tetragonal CsRbSnCl4 in I4mm by r²SCAN+rVV10 => field gradient Vzz (Cs) -2.60 ×10²¹ V/m², field gradient's asymmetry (Cs) 0.00, quadrupole coupling size (Cs) 0.216 MHz, highest NQR line (Cs) 0.046 MHz, field gradient Vzz (Rb) -2.49 ×10²¹ V/m², field gradient's asymmetry (Rb) 0.00
monoclinic Ba2PtAgZn in P2_1/m by r2SCAN => field gradient Vzz (Ag) 6.57 ×10²¹ V/m², field gradient Vzz (Zn) -4.81 ×10²¹ V/m², field gradient's asymmetry (Zn) 0.73, quadrupole coupling size (Zn) 14.2 MHz, highest NQR line (Zn) 3.93 MHz
tetragonal Ag2AuSiS4 in I-42m by r2SCAN => field gradient Vzz (Ag) -4.61 ×10²¹ V/m², field gradient's asymmetry (Ag) 0.00, field gradient's asymmetry (Si) 0.00, field gradient Vzz (S) -8.04 ×10²¹ V/m², field gradient's asymmetry (S) 0.90
orthorhombic Na2EuMgSb2 in Pmc2_1 by r²SCAN+rVV10 => field gradient Vzz (Eu) 6.12 ×10²¹ V/m², field gradient's asymmetry (Eu) 0.43, quadrupole coupling size (Eu) 134 MHz, highest NQR line (Eu) 38.8 MHz, field gradient Vzz (Mg) -0.89 ×10²¹ V/m², field gradient's asymmetry (Mg) 0.87
orthorhombic KBBr4 in Pmn2_1 by r²SCAN+rVV10 => field gradient Vzz (K) -0.96 ×10²¹ V/m², field gradient's asymmetry (K) 0.88, quadrupole coupling size (K) 1.40 MHz, highest NQR line (K) 0.784 MHz, field gradient Vzz (B) 0.051 ×10²¹ V/m², field gradient's asymmetry (B) 0.42
orthorhombic La8InAl2 in Immm by r2SCAN => field gradient Vzz (In) -5.63 ×10²¹ V/m², field gradient's asymmetry (In) 0.44, quadrupole coupling size (In) 105 MHz, highest NQR line (In) 17.2 MHz, field gradient Vzz (Al) 1.26 ×10²¹ V/m², field gradient's asymmetry (Al) 0.41
monoclinic CuRhAsO6 in Cc by r²SCAN+U => field gradient Vzz (As) 2.74 ×10²¹ V/m², field gradient's asymmetry (As) 0.26, quadrupole coupling size (As) 20.6 MHz, highest NQR line (As) 10.4 MHz
triclinic CuCd2(PO4)2 in P-1 by r²SCAN+U => field gradient Vzz (P) -1.53 ×10²¹ V/m², field gradient's asymmetry (P) 0.58
YRh6Zn5 in Immm by r2SCAN => field gradient Vzz (Y) 0.72 ×10²¹ V/m², field gradient's asymmetry (Y) 0.23
monoclinic Nb3VRu in C2/m by r2SCAN => field gradient Vzz (V) -0.24 ×10²¹ V/m², field gradient's asymmetry (V) 0.40, quadrupole coupling size (V) 0.305 MHz, highest NQR line (V) 0.064 MHz, field gradient Vzz (Ru) 3.81 ×10²¹ V/m², field gradient's asymmetry (Ru) 0.67
cubic YNi4Au3O12 in Im-3 by r²SCAN+U => field gradient Vzz (Y) 0.00 ×10²¹ V/m², field gradient Vzz (Ni) -0.94 ×10²¹ V/m², field gradient's asymmetry (Ni) 0.00, quadrupole coupling size (Ni) 3.69 MHz, highest NQR line (Ni) 1.84 MHz, field gradient Vzz (O) -13.7 ×10²¹ V/m²
hexagonal Ta4GaSiC2 in P-6m2 by r2SCAN => field gradient Vzz (C) 0.00 ×10²¹ V/m²
Hf2ZrBi in P4/mmm by r2SCAN => field gradient Vzz (Hf) -7.62 ×10²¹ V/m², field gradient's asymmetry (Hf) 0.00, quadrupole coupling size (Hf) 621 MHz, highest NQR line (Hf) 133 MHz, field gradient Vzz (Zr) 13.1 ×10²¹ V/m², field gradient's asymmetry (Zr) 0.00
PuRh2Si2 in I4/mmm by r2SCAN => field gradient Vzz (Rh) -1.30 ×10²¹ V/m², field gradient's asymmetry (Rh) 0.00, field gradient Vzz (Si) 1.10 ×10²¹ V/m², field gradient's asymmetry (Si) 0.00
AgTiTe3 in P21/m by r²SCAN+rVV10 => field gradient Vzz (Ag) 3.73 ×10²¹ V/m², field gradient's asymmetry (Ag) 0.83, field gradient Vzz (Ti) -1.28 ×10²¹ V/m², field gradient's asymmetry (Ti) 0.38, quadrupole coupling size (Ti) 7.67 MHz, highest NQR line (Ti) 1.62 MHz
tetragonal Ca2MnNi4Ge3 in P-4m2 by r2SCAN => field gradient Vzz (Ca) 0.76 ×10²¹ V/m², field gradient's asymmetry (Ca) 0.46, quadrupole coupling size (Ca) 0.748 MHz, highest NQR line (Ca) 0.157 MHz, field gradient Vzz (Mn) 2.84 ×10²¹ V/m², field gradient's asymmetry (Mn) 0.00